Simulation summary

At the hybrid DFT (HSE06) level, tetragonal IrInO4 (I41md) shows a highest Ir on-site moment magnitude within atom-centered spheres of 0.79 Bohr magnetons and a highest O on-site moment magnitude within atom-centered spheres of 0.15 Bohr magnetons.
According to hybrid DFT (HSE06), monoclinic VTaNaO5 (C2/c) has a highest V on-site moment magnitude within atom-centered spheres of 0.72 Bohr magnetons.
At the hybrid DFT (HSE06) level, Sm2CoMnO6 (P21/c) (remark: 4f moments left out) shows a highest Mn on-site moment magnitude within atom-centered spheres of 2.74 Bohr magnetons and a highest Co on-site moment magnitude within atom-centered spheres of 2.56 Bohr magnetons.
At the hybrid DFT (HSE06) level, Na2CdUCl8 (P2/m) shows a highest U on-site moment magnitude within atom-centered spheres of 1.87 Bohr magnetons.
At the hybrid DFT (HSE06) level, triclinic C28H22Cl2CuN6O2S2 (P-1) shows a highest Cu on-site moment magnitude within atom-centered spheres of 0.67 Bohr magnetons.
According to hybrid DFT (HSE06), monoclinic NiMnO4B (Pc) has a highest Mn on-site moment magnitude within atom-centered spheres of 3.32 Bohr magnetons, a highest Ni on-site moment magnitude within atom-centered spheres of 1.71 Bohr magnetons and a highest O on-site moment magnitude within atom-centered spheres of 0.10 Bohr magnetons.
At the hybrid DFT (HSE06) level, C11H16Cu3N6OS3 (P-1) shows a highest Cu on-site moment magnitude within atom-centered spheres of 0.66 Bohr magnetons.
At the hybrid DFT (HSE06) level, monoclinic TlCeC2O6 (C2/c) shows a highest Ce on-site moment magnitude within atom-centered spheres of 0.95 Bohr magnetons.
According to hybrid DFT (HSE06), orthorhombic VOF (Pnma) has a highest V on-site moment magnitude within atom-centered spheres of 1.59 Bohr magnetons.
When MnBaF4 (Cmc21) is measured, the ordered moment is 4.8 μB (for Mn, neutron diffraction). At the hybrid DFT (HSE06) level, orthorhombic MnBaF4 (Cmc21) shows a highest Mn on-site moment magnitude within atom-centered spheres of 4.22 Bohr magnetons.
According to hybrid DFT (HSE06), tetragonal URaKO4 (I4mm) has a highest U on-site moment magnitude within atom-centered spheres of 0.84 Bohr magnetons.
According to hybrid DFT (HSE06), ZnRhF6 (R-3) has a highest Rh on-site moment magnitude within atom-centered spheres of 0.63 Bohr magnetons.
At the hybrid DFT (HSE06) level, rhombohedral VTl2NaBr6 (R-3) shows a highest V on-site moment magnitude within atom-centered spheres of 1.83 Bohr magnetons.
According to hybrid DFT (HSE06), triclinic OsBi2O6 (P-1) has a highest Os on-site moment magnitude within atom-centered spheres of 0.64 Bohr magnetons and a highest O on-site moment magnitude within atom-centered spheres of 0.17 Bohr magnetons.
At the hybrid DFT (HSE06) level, orthorhombic IrRbO3 (Cmcm) shows a highest Ir on-site moment magnitude within atom-centered spheres of 0.49 Bohr magnetons and a highest O on-site moment magnitude within atom-centered spheres of 0.21 Bohr magnetons.
At the hybrid DFT (HSE06) level, Ba2Co3F10 (C2/m) shows a highest Co on-site moment magnitude within atom-centered spheres of 2.64 Bohr magnetons.
At the hybrid DFT (HSE06) level, rhombohedral Ti4ZrTe8 (R-3m) shows a highest Ti on-site moment magnitude within atom-centered spheres of 0.86 Bohr magnetons.
At the hybrid DFT (HSE06) level, monoclinic VCsF4 (P2/c) shows a highest V on-site moment magnitude within atom-centered spheres of 1.51 Bohr magnetons.
At the hybrid DFT (HSE06) level, orthorhombic NiBi2TeO8 (Cmmm) shows a highest Ni on-site moment magnitude within atom-centered spheres of 1.72 Bohr magnetons.
According to hybrid DFT (HSE06), monoclinic URb3Cl6 (P21/c) has a highest U on-site moment magnitude within atom-centered spheres of 2.72 Bohr magnetons.
At the hybrid DFT (HSE06) level, rhombohedral Sn3AgRb2S8 (R3m) shows a highest Ag on-site moment magnitude within atom-centered spheres of 0.23 Bohr magnetons and a highest S on-site moment magnitude within atom-centered spheres of 0.12 Bohr magnetons.
According to hybrid DFT (HSE06), orthorhombic FeNd3O6 (Cmc21) (remark: 4f moments left out) has a highest Fe on-site moment magnitude within atom-centered spheres of 3.78 Bohr magnetons and a highest O on-site moment magnitude within atom-centered spheres of 0.18 Bohr magnetons.
At the hybrid DFT (HSE06) level, Ba2NiPdSb2 (P-6m2) shows a highest Ni on-site moment magnitude within atom-centered spheres of 0.44 Bohr magnetons.
At the hybrid DFT (HSE06) level, rhombohedral CaTiMoP3O12 (R3c) shows a highest Mo on-site moment magnitude within atom-centered spheres of 1.64 Bohr magnetons.